DFT results

Calculations on the Ca-Au-Zn-Ga compound Ca3Au2Zn4Ga5 (space group Immm) with r²SCAN yield a volume of 18.8 Å³ per atom. With r2SCAN+rVV10, we obtain for LaHCl (space group R-3m) a density of 4.37 g/cm³, a cohesive energy of 4.31 eV/atom and a states at Fermi level of 0.15 per eV per atom. Calculations on BeCd3Te4 (space group P-43m) with PBEsol yield a volume of 30.8 Å³ per atom. With r²SCAN, we obtain for OsSbAs (space group P2/m) a shear modulus of 111 GPa and a Young's modulus of 268 GPa. Calculations on the Hf-Os-Sn compound Hf4Os5Sn (space group R-3m) with HSE06 yield a calculated least direct gap of 1.39 eV. With PBE, we obtain for LTON (space group Pnma) a net magnetic moment of 0.00 μB per atom. With PBEsol+DMFT at 600 K, we obtain for SrCoCl4 (space group I41/a) (double counting: following, kelvin: 600) a mean lasting moment of the Co atoms by DMFT of 2.9 μB. Experiment gives MoO3 (molybdite, Pnma) a density of 4.71 g/cm³ (299 K, X-ray density). Experiment gives MoO3 (rhombic, Pnma) a cohesive energy of 5.5367 eV per atom (0 K). With r2SCAN+rVV10, we obtain for molybdic oxide (space group P31m) a density of 3.93 g/cm³, an energy above competing phases of 28 meV/atom and a cohesive energy of 5.70 eV/atom.